First-principles data

At the PBEsol level, Al5P2As3 (space group C2) shows a cell volume V (20 atoms) of 436.9 Å³ and a volume per atom of 21.84 Å³.
At the r2SCAN level, InRh5Sc4 (space group P4/mmm) shows a unit cell volume of 165.0 Å³, a number of atoms in the cell of 10 and a volume per atom of 16.50 Å³.